First-principles data

formula; space group; functional; λ_dip (reflectance) [nm]; reflectance at the dip minimum [%]
BaAu2Zn2; I4/mmm; r2SCAN; 500; 61
Ta4Nb3W; Pmna; r2SCAN; 570; 48